* Ag3Zn5 [Cmmm]: r²SCAN states at the Fermi level 0.21 per eV per atom
* SrZr(PO4)2 [P-1, #2], F atom occupying an O lattice site, on the 2i (0.31, 0.9, 0.58) site: r2SCAN with HSE06 band edges transition level above valence band (+1/-1) 4.47 eV, transition level below conduction band (+1/-1) 1.62 eV